Simulation summary

When TiMo2TaSi4 (Pmm2) (-1.2% biaxial strain in the (100) plane) is calculated with AM05 (remark: doubtful), the average DOS within approximately ±0.2 eV of the Fermi level is 0.434 states/eV per atom.